{"formula": "Al2Cr3V", "sg": "P-3m1, trigonal", "xc": "r²SCAN", "formation energy per atom [eV per atom]": -0.18}
{"formula": "amorphous 80TeO2-20WO3 (mol%)", "xc": "r2SCAN+rVV10", "remark": "a learned potential made the glass", "constant-volume specific heat (harmonic approximation, 100 K) [J g⁻¹ K⁻¹]": 0.172, "constant-volume specific heat (harmonic approximation, 150 K) [J g⁻¹ K⁻¹]": 0.239, "constant-volume specific heat (harmonic approximation, 200 K) [J g⁻¹ K⁻¹]": 0.288, "constant-volume specific heat (harmonic approximation, 250 K) [J g⁻¹ K⁻¹]": 0.325, "constant-volume specific heat (harmonic approximation, 300 K) [J g⁻¹ K⁻¹]": 0.353, "constant-volume specific heat (harmonic approximation, 400 K) [J g⁻¹ K⁻¹]": 0.389}
{"formula": "(11-20) LaMg2As2 surface", "sg": "P-3m1, trigonal", "case": "film thickness 10.9 Å", "xc": "r²SCAN", "E_surf [J/m^2]": 0.94}
{"formula": "Al3CuFe2", "sg": "P4/mmm, tetragonal", "xc": "PBEsol", "length of lattice vector a [Å]": 2.899, "c lattice constant [Å]": 8.476, "mass per unit volume [g/cm3]": 5.973, "nearest-neighbor distance averaged over all atoms [Å]": 2.454, "minimum distance between any two atoms [Å]": 2.417}
{"formula": "Ag2SrBaTe2F2", "sg": "P4mm, tetragonal", "case": "yttrium dopant on a strontium site (YSr), 1 of 4 replaced", "xc": "PBEsol", "substitution energy E_sub [eV]": 1.73}
{"formula": "CuRhBa2Sb2", "sg": "P-6m2, hexagonal", "xc": "r2SCAN+rVV10", "mean imaginary part of the interband dielectric function from 800 to 2500 nm": 9.4}
{"formula": "IrSb2", "sg": "P2_1/c, monoclinic", "case": "germanium dopant on an antimony site (GeSb), atomic position 4e: 0.16, 0.64, 0.32", "xc": "DD-RSH-CAM", "acceptor ionization energy (0/−) [eV]": 0.00, "(0/−) CTL below the CBM [eV]": 0.54}
{"formula": "Al3B4P5As2", "sg": "Imm2, orthorhombic", "case": "(010) plane strained biaxially by +0.75%", "xc": "PET-OMAD-S+D3(BJ) (machine-learned potential)", "volume [Å³ per atom]": 15.4}
{"formula": "MoSeS", "sg": "P-3m1", "case": "S on Se's site, in the growth that favours it most", "xc": "r2SCAN+rVV10 with HSE06 band edges", "defect formation energy at mid-gap [eV]": -0.04}
{"formula": "HfSe", "sg": "P-6m2, hexagonal", "xc": "r²SCAN", "mass per unit volume [g/cm3]": 11.12, "nearest-neighbor distance averaged over all atoms [Å]": 2.712, "length of lattice vector a [Å]": 3.510, "c lattice constant [Å]": 3.604, "Hf-site bond length averaged over the 6 nearest neighbours [Å]": 2.712}
{"formula": "In3PS3", "sg": "Pmn21", "xc": "r2SCAN+rVV10", "rigidity modulus [GPa]": 15, "elastic modulus [GPa]": 39}
{"formula": "Na2Zn(SeO4)2·2H2O", "sg": "P-1", "xc": "r²SCAN", "Na a-axis RMS displacement at 298 K [Å]": 0.129, "rms vibrational amplitude of Na in the b direction at 298 K [Å]": 0.135, "√⟨u_c²⟩ of Na at 298 K [Å]": 0.163, "Zn a-axis RMS displacement at 298 K [Å]": 0.107, "rms vibrational amplitude of Zn in the b direction at 298 K [Å]": 0.109, "√⟨u_c²⟩ of Zn at 298 K [Å]": 0.099}
{"formula": "CoFeHf2", "sg": "P4/mmm, tetragonal", "xc": "r²SCAN", "hafnium site moment [μB]": -0.27, "iron site moment [μB]": 1.16, "cobalt site moment [μB]": 1.28}
{"formula": "Fr2Ga3", "sg": "I4/mmm", "xc": "r2SCAN shifted to the HSE06 gap with spin–orbit coupling", "ordinary refractive index at 589 nm": 4.19, "c-axis refractive index at 589 nm": 3.49}
{"formula": "Ti2CuSe4", "sg": "C2/m, monoclinic", "xc": "r²SCAN", "mean-field ordering temperature [K]": 173, "ΘCW [K]": 160, "spin-wave bandwidth [meV]": 343}
{"formula": "SrPd2B2C", "sg": "I4/mmm", "xc": "r²SCAN", "ρλ along the worst axis [×10⁻¹⁶ Ω m²]": 26.7}
{"formula": "PbThAs2O8", "sg": "C2/m, monoclinic", "xc": "r²SCAN", "Vzz(Pb) [×10²¹ V/m²]": -18.5, "EFG asymmetry parameter η at the Pb site": 0.44, "Vzz(Th) [×10²¹ V/m²]": -52.7, "EFG asymmetry parameter η at the Th site": 0.34, "magnitude of the Th quadrupole coupling constant [MHz]": 3960, "highest zero-field quadrupole resonance frequency of the Th nuclei [MHz]": 1162}
{"formula": "In2CdS4", "sg": "R3m, rhombohedral", "experiment": "In2CdS4 (spinel, Fd-3m): density 4.934 g/cm³ (calculated from X-ray cell)", "xc": "r2SCAN+D3(BJ)", "mass per unit volume [g/cm3]": 4.613, "nearest-neighbor distance averaged over all atoms [Å]": 2.511, "length of lattice vector a [Å]": 4.004, "c lattice constant [Å]": 36.58, "Cd-site bond length averaged over the 4 nearest neighbours [Å]": 2.517}
{"formula": "InPt15Mg4", "sg": "P4/mmm, tetragonal", "xc": "r²SCAN", "Vzz(In) [×10²¹ V/m²]": 1.49, "EFG asymmetry parameter η at the In site": 0.00, "magnitude of the In quadrupole coupling constant [MHz]": 27.8, "highest zero-field quadrupole resonance frequency of the In nuclei [MHz]": 4.64}
{"formula": "Ag3AuLa2", "sg": "Pmm2, orthorhombic", "case": "P = 3 GPa", "xc": "PBEsol", "remark": "without LO-TO splitting", "maximum zone-center phonon frequency (no LO-TO splitting) [cm-1]": 172}
{"formula": "Bi2SrBa2", "sg": "P4/mbm, tetragonal", "xc": "r2SCAN+rVV10", "real part of the dielectric function at 633 nm": 13, "ε2 at 633 nm": 7.0}
{"formula": "C7H4CoO2S", "sg": "C2/c, monoclinic", "xc": "r2SCAN+rVV10", "exfoliation energy [meV/Å^2]": 9.8, "E_exf per atom [meV per atom]": 8, "monolayer ionization energy [eV]": 4.00, "monolayer EA [eV]": 2.67}
{"formula": "WMo3Te2Se6", "sg": "P3m1", "xc": "r2SCAN+rVV10", "hydrostatic pressure coefficient of the energy gap [meV/GPa]": 19.7, "calculated change in band gap per unit volumetric strain [eV]": -0.74, "calculated direct band gap deformation potential ∂Eg,dir/∂ln V [eV]": -1.97, "bulk modulus [GPa]": 37.8}
{"formula": "AuPt4Mn5", "sg": "P4/mmm, tetragonal", "case": "moments aligned ferromagnetically", "xc": "PBEsol", "D(E) averaged from about 0.4 eV below to about 0.4 eV above EF [states/eV per atom]": 0.624, "degree of spin polarisation around EF [%]": -19.15, "highest spin moment of any atom [μB]": 3.875}